Task: estimate the DFT (PBEsol) result for LiFeAl2O6 in C2/m (remark: not the ground state).
Answer: unit cell volume (Z = 2) 201.8 Å³